{"compound": "TaCo4Al3", "space_group": "I4/mmm, tetragonal", "system": "(100) face, 6.1 Å film", "method": "PBEsol+DMFT", "Sommerfeld coefficient γ [mJ/(mol K²)]": 17.872}
{"compound": "Ni8Sb", "space_group": "I4/mmm", "system": "(001) surface, 3.6 Å film", "method": "PBEsol+DMFT", "Sommerfeld coefficient γ [mJ/(mol K²)]": 237.96}
{"compound": "AgTiTe2", "space_group": "Cm, monoclinic", "method": "PBEsol+DMFT", "Sommerfeld coefficient γ [mJ/(mol K²)]": 13.380}
{"compound": "Sc4IrNi2Zn", "space_group": "R-3m, rhombohedral", "method": "PBEsol+DMFT", "Sommerfeld coefficient γ [mJ/(mol K²)]": 13.792}
{"compound": "Co3Pt3Ni2", "space_group": "Immm", "method": "PBEsol+DMFT", "Sommerfeld coefficient γ [mJ/(mol K²)]": 137.12}
{"compound": "Sr2NbO4", "space_group": "I4/mmm, tetragonal", "system": "at 10 GPa", "method": "PBEsol+DMFT", "Sommerfeld coefficient γ [mJ/(mol K²)]": 11.473}
{"compound": "SrCo2Ga2", "space_group": "P4/nmm, tetragonal", "system": "(100) face, 8.3 Å film", "method": "PBEsol+DMFT", "Sommerfeld coefficient γ [mJ/(mol K²)]": 27.435}
{"compound": "CoFe", "space_group": "C2/m, monoclinic", "system": "+3% biaxial strain in the (001) plane", "method": "PBEsol+DMFT", "Sommerfeld coefficient γ [mJ/(mol K²)]": 17.918}
{"compound": "TaNiCo2", "space_group": "P4/mmm, tetragonal", "method": "PBEsol+DMFT", "Sommerfeld coefficient γ [mJ/(mol K²)]": 20.744}
{"compound": "gamma-titanium aluminide (TiAl)", "space_group": "P4/mmm, tetragonal", "system": "+2.4% shear strain between [001] and [110]", "method": "PBEsol+DMFT", "Sommerfeld coefficient γ [mJ/(mol K²)]": 5.800}
{"compound": "VMo3S7Se", "space_group": "Cm, monoclinic", "system": "on the lattice of TaMo3S7Se", "method": "PBEsol+DMFT", "Sommerfeld coefficient γ [mJ/(mol K²)]": 8.30}
{"compound": "CdRu2P", "space_group": "Cmcm, orthorhombic", "method": "PBEsol+DMFT", "Sommerfeld coefficient γ [mJ/(mol K²)]": 10.108}
{"compound": "Y2PdCd", "space_group": "P4/mmm, tetragonal", "method": "PBEsol+DMFT", "Sommerfeld coefficient γ [mJ/(mol K²)]": 5.648}
{"compound": "RuIr3Co", "system": "(001) film, about 10 Å thick (on the ordered crystal's own axes), with Rh for the outermost Ir", "method": "PBEsol+DMFT", "Sommerfeld coefficient γ [mJ/(mol K²)]": 27.305}
{"compound": "NbPtAu", "space_group": "Cmcm", "system": "(010) surface, 14.9 Å film", "method": "PBEsol+DMFT", "Sommerfeld coefficient γ [mJ/(mol K²)]": 5.082}
{"compound": "Sc4FeTe", "space_group": "C2/c", "system": "(001) surface, 7.6 Å film", "method": "PBEsol+DMFT", "Sommerfeld coefficient γ [mJ/(mol K²)]": 12.786}